Computed values

The (112) surface of Ag2BeSiS4 (I-4) (ending in half a plane of S over Ag2BeSi, from the bulk band edges) was studied in HSE06, where its conduction band minimum below the vacuum level equals 3.16 eV. Within r2SCAN, Mg2PdBi (Pmma) is found to have a V/N of 22.2 Å³ per atom. Within r2SCAN, B19′ CuZr martensite is found to have an unscreened intraband plasma energy of 3.06 eV, a lowest principal unscreened plasma frequency of 2.74 eV, a ħω of the lowest plasmon of 14.84 eV, a plasmonic figure of merit −ε′/ε″ at 633 nm of 0.38, a solar absorptance α<sub>s</sub> (opaque) of 40 % and a T<sub>lum</sub> (film thickness 10 nm) of 29 %. AuO<sub>6</sub>Y<sub>3</sub> (P-1) was studied in r2SCAN, where its electron effective mass at 7° from the b axis equals 1.1 mₑ, its conduction-band effective mass at 13° from the a axis equals 3.5 mₑ and its effective mass of electrons at an angle of 13° to the normal of the ab plane equals 10 mₑ. MgPd2Te (P4/mmm) was studied in r2SCAN, where its Pd quadrupolar coupling constant C<sub>Q</sub> (absolute value) equals 61.9 MHz, its frequency of the uppermost Pd NQR line equals 18.6 MHz, its main component V<sub>zz</sub> of the EFG tensor at Te equals 5.91 ×10²¹ V/m² and its Te-site field-gradient asymmetry parameter equals 0.00. AlGa<sub>3</sub>N<sub>3</sub>P (Cm) was studied in PBEsol, where its V/N equals 13.2 Å³ per atom. Within r2SCAN, a neutral B vacancy in La3Ni2B2N3 (I4/mmm) (B-rich) is found to have a ΔE<sub>f</sub> without atomic relaxation of 2.71 eV and a ΔM<sub>tot</sub> of 0.0 Bohr magnetons. MoRhTi<sub>2</sub> (P4/mmm) was studied in r2SCAN, where its R(450 nm) equals 61 %, its R(550 nm) equals 62 %, its R(633 nm) equals 65 % and its R(650 nm) equals 65 %.